Simulation summary

Calculations on mullite-type BiMn$_2$O$_5$ with DFT-r2SCAN yield a lead of the lowest order, collinear or not, over parallel spins of 25 meV per magnetic atom.